Computed values

compound; space group; theory; reflectance (450 nm) [%]; reflectance (550 nm) [%]; reflectance (633 nm) [%]; reflectance (650 nm) [%]
Ta1 V1 W4; #123; r²SCAN; 54; 53; 56; 57
Fe1 Ni2 Rh5; #139; r²SCAN; 71; 74; 75; 75
KLi6ZrO6; R-3m; r²SCAN; 4; 4; 2; 2
Cu4 Hf3 Zn2; #12; r²SCAN; 52; 62; 60; 59
ordered CaAg2In0.5Al1.5; #115; r²SCAN; 63; 75; 72; 71
In3 Mg1 Sc2; #65; r²SCAN; 56; 58; 54; 54
Mn2 Ta3 Ti1; #123; r²SCAN; 55; 57; 59; 59
CuAgIn4; I4/mcm; r²SCAN; 80; 81; 80; 79
Ba2MgAu3Al4; P-4m2; r²SCAN; 49; 59; 59; 60
Ag6 Al1 Sn1; #123; r²SCAN; 59; 79; 86; 87
Sn6 Ta6 Y1; #191; r²SCAN; 46; 49; 52; 53
Mo8 Ta1 Ti3; #71; r²SCAN; 60; 58; 60; 60